First-principles data

tetragonal BaAg₂U₂S₇ in I4/mmm by r2SCAN+rVV10 → band centre from the Fermi level (filled shells, U 5f) -1.72 eV, electrons per atom (filled shells, S 3p) 4.6, band centre from the Fermi level (filled shells, S 3p) -3.23 eV
monoclinic CdSnSbAs in Cc by r2SCAN+rVV10 → band centre from the Fermi level (filled shells, As 4p) -2.79 eV
CoInSn2Te in P4/mmm by r2SCAN+rVV10 → band centre from the Fermi level (filled shells, Te 5p) -2.25 eV
La6GeSe2S3 in C2/m by r2SCAN+rVV10 → band centre from the Fermi level (filled shells, Ge 4p) -1.48 eV, electrons per atom (filled shells, Se 4p) 4.5, band centre from the Fermi level (filled shells, Se 4p) -4.25 eV, electrons per atom (filled shells, S 3p) 4.5, band centre from the Fermi level (filled shells, S 3p) -4.57 eV
rhombohedral La₈CSe₄S₃ in R-3m by r2SCAN+rVV10 → band centre from the Fermi level (filled shells, Se 4p) -4.09 eV, electrons per atom (filled shells, S 3p) 4.5, band centre from the Fermi level (filled shells, S 3p) -4.67 eV
La2NiBi4 in P-4m2 by r2SCAN+rVV10 → band centre from the Fermi level (filled shells, Bi 6s) -10.67 eV, electrons per atom (filled shells, Bi 6p) 3.4, band centre from the Fermi level (filled shells, Bi 6p) -2.27 eV
orthorhombic CsLuAgTe₃ in Cmcm by r2SCAN+rVV10 → band centre from the Fermi level (filled shells, Lu 4f) -4.65 eV, electrons per atom (filled shells, Te 5s) 1.8, band centre from the Fermi level (filled shells, Te 5s) -10.42 eV, electrons per atom (filled shells, Te 5p) 4.6, band centre from the Fermi level (filled shells, Te 5p) -1.71 eV
hexagonal Sc₄CuAuC₂ in P-6m2 by r2SCAN meta-GGA → band centre from the Fermi level (filled shells, C 2p) -2.29 eV
monoclinic Y₆GaSe₅ in C2/m by r2SCAN meta-GGA → band centre from the Fermi level (filled shells, Se 4p) -4.99 eV
Ag3SnTe4 in Pmn21 by r2SCAN+rVV10 → band centre from the Fermi level (filled shells, Te 5s) -11.14 eV, electrons per atom (filled shells, Te 5p) 4.5, band centre from the Fermi level (filled shells, Te 5p) -2.47 eV
monoclinic La₄AsPSe₂ in P2/m by r2SCAN+rVV10 → band centre from the Fermi level (filled shells, As 4p) -2.56 eV, electrons per atom (filled shells, P 3p) 3.8, band centre from the Fermi level (filled shells, P 3p) -2.63 eV, electrons per atom (filled shells, Se 4p) 4.5, band centre from the Fermi level (filled shells, Se 4p) -4.16 eV
tetragonal Mg₃₀MnAlO₃₂ in P4/mmm by r2SCAN+U → band centre from the Fermi level (filled shells, Mn 3d) -2.62 eV, electrons per atom (filled shells, Al 3p) 0.7, band centre from the Fermi level (filled shells, Al 3p) -9.19 eV, electrons per atom (filled shells, O 2p) 5.5, band centre from the Fermi level (filled shells, O 2p) -7.40 eV